We ran r2SCAN on GdP7 in P21/c and found that its shortest P–P distance is 2.16 angstrom and its first-neighbor distance r(Gd–P) is 2.97 angstrom.
We ran r2SCAN on orthorhombic Ti-Zn-Al compound Ti2Zn5Al in Pbam and found that its first-neighbor distance r(Ti–Al) is 2.72 angstrom and its shortest Zn–Zn distance is 2.72 angstrom.
We ran r2SCAN on tetragonal Mg-Ta-Ni compound MgTaNi2 in P4/mmm and found that its first-neighbor distance r(Ta–Ni) is 2.64 angstrom and its first-neighbor distance r(Mg–Ni) is 2.65 angstrom.
When orthorhombic Ag2ZrSe2O6F2 in Cmce is calculated with r2SCAN, the first-neighbor distance r(Se–O) is 1.68 angstrom, the first-neighbor distance r(Zr–O) is 2.14 angstrom, the first-neighbor distance r(Zr–F) is 2.18 angstrom and the first-neighbor distance r(Ag–O) is 2.35 angstrom.
We ran r2SCAN+rVV10 on orthorhombic HgAg2SeI2 in Cmc2_1 and found that its first-neighbor distance r(Hg–Se) is 2.49 angstrom, its first-neighbor distance r(Ag–Se) is 2.67 angstrom and its first-neighbor distance r(Ag–I) is 2.79 angstrom.
When orthorhombic CoO2 (cobalt oxide) in Pnnm is calculated with r2SCAN+U, the first-neighbor distance r(Co–O) is 1.86 angstrom.
We ran r2SCAN+rVV10 on trigonal Rb3BaMg2Cl9 (rubidium barium magnesium chloride) in P-3m1 and found that its first-neighbor distance r(Mg–Cl) is 2.44 angstrom, its first-neighbor distance r(Ba–Cl) is 2.97 angstrom and its first-neighbor distance r(Rb–Cl) is 3.37 angstrom.
We ran r2SCAN+rVV10 on Li4CuI5 in R3m and found that its first-neighbor distance r(Cu–I) is 2.62 angstrom and its first-neighbor distance r(Li–I) is 2.72 angstrom.
When monoclinic Tl2Ag2HfTe4 (thallium silver hafnium telluride) in C2/m is calculated with r2SCAN+rVV10, the first-neighbor distance r(Ag–Te) is 2.77 angstrom, the first-neighbor distance r(Hf–Te) is 2.93 angstrom and the first-neighbor distance r(Tl–Te) is 3.37 angstrom.
We ran r2SCAN+rVV10 on monoclinic Rb2PbUS4 (rubidium lead uranium sulfide) in P2/m and found that its first-neighbor distance r(U–S) is 2.68 angstrom, its first-neighbor distance r(Pb–S) is 2.96 angstrom and its first-neighbor distance r(Rb–S) is 3.23 angstrom.
We ran r2SCAN on monoclinic ZrNi3As2 (zirconium nickel arsenide) in C2/m and found that its first-neighbor distance r(Ni–As) is 2.24 angstrom, its first-neighbor distance r(Zr–Ni) is 2.82 angstrom and its first-neighbor distance r(Zr–As) is 2.83 angstrom.
We ran r2SCAN on hexagonal Ti-Pt-Cu-Ga compound Ti2PtCuGa2 in P-6m2 and found that its first-neighbor distance r(Cu–Ga) is 2.47 angstrom, its first-neighbor distance r(Pt–Ga) is 2.47 angstrom and its shortest Ti–Ti distance is 2.80 angstrom.